Computed values

Formula, Space group, Case, Functional, Remark, Result
Rb2NaMnO4, P2_1/m, "Tc-on-Mn substitution, on 1 of 4 sublattice sites", HSE06, "doubtful: the run may have ended in a false, metastable or unconverged electronic or spin state", net spin moment of the cell 4 μB
Ba2Sc2O5, P4/mmm, "Sr-on-Sc substitution, on 1 of 8 sublattice sites", GAM, -, net spin moment of the cell 1 μB; largest spin moment on one atom 0.179 μB